B2CsNbO6 (#31) by r2SCAN meta-GGA => rigidity modulus 27.4 GPa, modulus of elasticity 70.8 GPa, Poisson coefficient 0.29, ρ_calc 3.86 g/cm3, incompressibility K 54.5 GPa, elastic anisotropy (universal index) 6.5
Ba2Se2SiTe2 (#11) by r²SCAN+rVV10 => rigidity modulus 15.6 GPa, modulus of elasticity 40.1 GPa, Poisson coefficient 0.28, ρ_calc 5.11 g/cm3, incompressibility K 30.1 GPa, elastic anisotropy (universal index) 1.4
Er2O4SSi (#64) by r2SCAN meta-GGA => rigidity modulus 70.6 GPa, modulus of elasticity 180 GPa, Poisson coefficient 0.27, ρ_calc 6.87 g/cm3, incompressibility K 131 GPa, elastic anisotropy (universal index) 0.26 [experiment: Er2O4SSi (orthorhombic): density 6.742 g/cm³ (single crystal, from X-ray lattice parameters)]
OSZr (#198) by r2SCAN meta-GGA => rigidity modulus 58 GPa, modulus of elasticity 154 GPa
Ge5Pd3Pr2 (#72) by r2SCAN meta-GGA => rigidity modulus 48 GPa, modulus of elasticity 126 GPa
Co2PtV (#59) by r2SCAN meta-GGA => rigidity modulus 101 GPa, modulus of elasticity 258 GPa
Sr2AuIn7 (P4mm) by r2SCAN meta-GGA => rigidity modulus 17.8 GPa, modulus of elasticity 47.5 GPa, Poisson coefficient 0.34, ρ_calc 7.07 g/cm3, incompressibility K 47.8 GPa, elastic anisotropy (universal index) 0.30
Ge4Ir (#68) by r2SCAN meta-GGA => rigidity modulus 61.6 GPa, modulus of elasticity 156 GPa, Poisson coefficient 0.26, ρ_calc 9.25 g/cm3, incompressibility K 108 GPa, elastic anisotropy (universal index) 1.1